DFT results

We ran Stillinger-Weber (force field) on Cd2SSe (R3m) and found that its volume of the conventional unit cell (hexagonal axes) is 314.8 Å³ and its number of atoms in the cell is 12.

We ran r2SCAN meta-GGA on Ag6AuIn intermetallic (P-6m2, no. 187) and found that its volume of the conventional unit cell is 142.5 Å³ and its number of formula units Z is 1.

When SrSb2Te4 (R-3m) is calculated with r²SCAN+rVV10, the volume of the conventional unit cell (hexagonal axes) is 718.4 Å³ and the number of atoms in the cell is 21.

When LaScAl2O6 (lanthanum scandium aluminum oxide) (Imm2, no. 44) is calculated with GGA-PBEsol, the volume of the conventional unit cell (20 atoms) is 204.2 Å³.

When Mg2Cd2Zn2Te5Se (Pm, no. 6) is calculated with GGA-PBEsol, the volume of the conventional unit cell (12 atoms) is 366.9 Å³.

We ran r2SCAN meta-GGA on CsFe2As2 (cesium iron arsenide) (I4/mmm, no. 139) and found that its volume of the conventional unit cell is 243.4 Å³ and its number of atoms in the cell is 10.

When ZnAlAsSe (R3m, no. 160) is calculated with r²SCAN-L, the volume of the conventional unit cell (hexagonal axes, 12 atoms) is 273.7 Å³.

When K3Ag3As2 (potassium silver arsenide) (R-3m, no. 166) is calculated with r²SCAN+rVV10, the volume of the conventional unit cell (hexagonal axes) is 644.9 Å³, the number of atoms in the cell is 24 and the volume per atom is 26.87 Å³.